formula & symmetry & theory & magnetic moment [μB/formula unit] \\
\hline
MnZnPI & Cm & BLYP & 0.00 \\